Simulation summary

## tetragonal K2ClBr (space group P4/mmm, no. 123)
PBE results
unit cell volume: 122.3 Å³
number of atoms in the cell: 4

## ReNi8 (space group I4/mmm)
PBEsol results
unit cell volume: 193.9 Å³
number of atoms in the cell: 18

## monoclinic In3BiSe6 (space group P21/m, no. 11)
PBEsol results
unit cell volume: 530.6 Å³
number of atoms in the cell: 20

## Mg5ZrAg6 (space group Immm)
r2SCAN results
unit cell volume (24 atoms): 445.0 Å³

## monoclinic Al2Ga3InAs2N4 (space group Cm, no. 8)
PBE results
unit cell volume: 367.4 Å³
number of formula units Z: 2

## trigonal NbZrAg3S5 (space group P3m1, no. 156)
r2SCAN+rVV10 results
unit cell volume: 196.2 Å³
number of atoms in the cell: 10

## tetragonal Pd2CaP2 (space group P4/mmm, no. 123)
r2SCAN-L results
unit cell volume: 85.40 Å³
number of atoms in the cell: 5

## rhombohedral AuBa2N (space group R3m, no. 160)
HSE06 results
unit cell volume (hexagonal axes, Z = 3): 341.2 Å³

## TiV2Mo (space group Immm)
r2SCAN results
unit cell volume: 118.2 Å³
number of atoms in the cell: 8

## LiLaSnP2 (space group P21/m)
r2SCAN results
unit cell volume: 228.5 Å³
number of formula units Z: 2

## monoclinic Ta2VTiC4 (space group P2/m, no. 10)
HSE06 results
unit cell volume: 81.59 Å³
number of atoms in the cell: 8

## tetragonal Au2LiP2 (space group I4/mmm, no. 139)
r2SCAN results
unit cell volume (Z = 2): 181.2 Å³

## trigonal cadmium germanium nitride (space group P3m1, no. 156)
PBE results
unit cell volume: 55.83 Å³
number of atoms in the cell: 4

## monoclinic Pb4Sn3SeTe6 (space group C2/m, no. 12)
PBEsol results
unit cell volume: 889.1 Å³
number of atoms in the cell: 28

## tetragonal Al4Ga3Sr (space group P4/mmm, no. 123)
PBEsol results
unit cell volume: 159.2 Å³
number of formula units Z: 1

## HfV2In4 (space group I4/mmm)
HSE06 results
unit cell volume (Z = 2): 268.0 Å³

## triclinic FeSi3P5 (space group P1, no. 1)
r2SCAN+rVV10 results
unit cell volume (72 atoms): 1131 Å³
volume per atom: 15.71 Å³

## monoclinic AlGaIn2O6 (space group Cm, no. 8)
MACE-MPA-0 (machine-learned potential) results
unit cell volume: 245.8 Å³
number of formula units Z: 2

## orthorhombic Au3Ta (space group Pmmn, no. 59)
HSE06 results
unit cell volume (Z = 2): 137.4 Å³

## orthorhombic Ta3B4 (space group Immm, no. 71)
HSE06 results
unit cell volume: 143.7 Å³
number of atoms in the cell: 14

## monoclinic NiCo3V2 (space group C2, no. 5)
r2SCAN results
remark: doubtful
unit cell volume (12 atoms): 136.4 Å³

## SnGe (space group F-43m)
PBEsol results
unit cell volume: 228.0 Å³
number of formula units Z: 4
volume per atom: 28.50 Å³

## tetragonal AgSbO2 (space group P4mm, no. 99)
SevenNet-l3i5+D3(BJ) (machine-learned potential) results
unit cell volume (4 atoms): 56.55 Å³

## tetragonal Ag3Zr2 (space group P4/nmm, no. 129)
r2SCAN results
unit cell volume (Z = 2): 193.4 Å³
volume per atom: 19.34 Å³

## LaB6 (space group Pm-3m)
AM05 results
unit cell volume: 70.44 Å³
number of formula units Z: 1
volume per atom: 10.06 Å³

## trigonal Hf4Sc3Bi2N6 (space group P-3m1, no. 164)
r2SCAN results
unit cell volume (15 atoms): 222.0 Å³

## trigonal IrFeTlO6 (space group P312, no. 149)
r2SCAN+U results
unit cell volume: 108.5 Å³
number of atoms in the cell: 9
volume per atom: 12.05 Å³

## AgZn2GaTe4 (space group Pm)
PET-MAD-S 1.6 (machine-learned potential) results
unit cell volume: 239.7 Å³
number of formula units Z: 1

## orthorhombic SiSn (space group Imm2, no. 44)
GFN1-xTB (tight binding) results
unit cell volume: 540.4 Å³
number of formula units Z: 10

## tetragonal NiRu2Y3 (space group P4/mmm, no. 123)
PBEsol results
unit cell volume: 112.7 Å³
number of formula units Z: 1

## Nb5In2Ga (space group I4/mcm)
r2SCAN results
unit cell volume (32 atoms): 588.8 Å³

## K4CuAuBi2 (space group C2/m)
r2SCAN+rVV10 results
unit cell volume (16 atoms): 536.6 Å³
volume per atom: 33.54 Å³